Ga5AlAs3Sb3 in R3 was studied in GGA-PBE, where its cell volume V (hexagonal axes, 36 atoms) equals 986.7 Å³.
Er4Eu2Al2Si7 in C2/m was studied in PBE+U, where its cell volume (30 atoms) equals 621.9 Å³.
V3YSr8O16 in I4/m, no. 87 was studied in r2SCAN+U, where its cell volume (Z = 4) equals 1579 Å³.
Within HSE06+D3(BJ), UNBr in P4/nmm is found to have a cell volume V (6 atoms) of 119.0 Å³.
Within vdW-DF3-opt1, ScAuS2 in P3m1 is found to have a volume of the conventional unit cell of 80.66 Å³, a number of atoms in the cell of 4 and a volume per atom of 20.17 Å³.
Within r2SCAN+rVV10, La2SbO5 in P-1, no. 2 is found to have a unit cell volume of 1014 Å³ and a number of formula units Z of 8.
Within GGA-PBEsol, ZrSiC2 in P3m1 is found to have a volume of the unit cell of 210.8 Å³, a number of atoms in the cell of 16 and a volume per atom of 13.18 Å³.
Cd3TeO6 in P21/c was studied in r²SCAN, where its unit-cell volume (20 atoms) equals 251.0 Å³.
Within HSE, BaInN in P4/nmm is found to have a conventional cell volume (6 atoms) of 143.5 Å³.
ScAs3Te6 in P21/m was studied in r2SCAN+rVV10, where its unit-cell volume equals 578.2 Å³ and its number of formula units Z equals 2.
Within PBE+D3(BJ), zirconium diselenide in P-3m1, no. 164 is found to have a unit cell volume (3 atoms) of 72.96 Å³ and a volume per atom of 24.32 Å³.
Within r2SCAN+rVV10, Pt3Fr2S4 in Fmmm, no. 69 is found to have a volume of the unit cell of 974.9 Å³, a number of atoms in the cell of 36 and a volume per atom of 27.08 Å³.
Within PET-OMAD-S (machine-learned potential), CsI3 in Pnma is found to have a volume of the conventional unit cell of 739.4 Å³ and a number of atoms in the cell of 16.
Ni3Cu in Cmmm was studied in GGA-PBEsol, where its unit cell volume equals 84.62 Å³, its number of formula units Z equals 2 and its volume per atom equals 10.58 Å³.
Bi3Sn4 in R-3m, no. 166 was studied in r2SCAN+rVV10, where its volume of the conventional unit cell (hexagonal axes, Z = 3) equals 645.3 Å³.
Ru6Sr4O18F in I23, no. 197 was studied in r²SCAN, where its unit cell volume (58 atoms) equals 759.8 Å³ and its volume per atom equals 13.10 Å³.
Within PET-OMAD-S (machine-learned potential), half-Heusler PtHfGe is found to have a volume of the conventional unit cell of 227.6 Å³ and a number of formula units Z of 4.
MoWS4 in P-6m2, no. 187 was studied in rVV10, where its cell volume V equals 111.3 Å³, its number of formula units Z equals 1 and its volume per atom equals 18.56 Å³.
Within PBE+D4, SrH2 in Fm-3m is found to have a unit cell volume (Z = 4) of 195.4 Å³.
Within r²SCAN, YSc2In2N5 in R3m is found to have a unit cell volume (hexagonal axes) of 377.3 Å³ and a number of formula units Z of 3.
Within OFR2, LuYO4 in Cm is found to have a unit cell volume of 148.2 Å³ and a number of atoms in the cell of 12.
Rh3Ru4 in P-3m1, no. 164 was studied in r²SCAN, where its cell volume V equals 95.20 Å³ and its number of formula units Z equals 1.
Within r2SCAN+rVV10, Rh2Ba3F12 in Pn-3m, no. 224 is found to have a unit cell volume of 540.9 Å³ and a number of formula units Z of 2.
LuAuGe in P63mc was studied in GGA-PBEsol, where its unit cell volume (Z = 2) equals 116.7 Å³.
Within GGA-PBEsol, CdTi in P-6m2 is found to have a unit-cell volume (Z = 3) of 110.9 Å³.
Within r2SCAN+D3(BJ), aluminum monotelluride in C2/m, no. 12 is found to have a volume of the conventional unit cell of 755.2 Å³ and a number of formula units Z of 12.
Within GGA-PBEsol, AlGaIn2As4 in R3m, no. 160 is found to have a cell volume V (hexagonal axes) of 609.6 Å³ and a number of formula units Z of 3.
B5N3P2 in Imm2 was studied in r²SCAN, where its conventional cell volume equals 160.5 Å³ and its number of atoms in the cell equals 20.
Within GGA-PBE, Lu3Ba2F13 in C2/m, no. 12 is found to have a volume of the unit cell of 536.4 Å³ and a number of atoms in the cell of 36.
Within GGA-PBEsol, CuAg3 in P6_3/mmc, no. 194 is found to have a volume of the unit cell of 123.5 Å³ and a number of atoms in the cell of 8.
Within PET-OMat-S (machine-learned potential), Pt5Ni3GeSi3 in Pm, no. 6 is found to have a cell volume (Z = 1) of 170.9 Å³ and a volume per atom of 14.24 Å³.
Within r²SCAN, SrTl3 in Pm-3m is found to have a cell volume (Z = 1) of 121.1 Å³.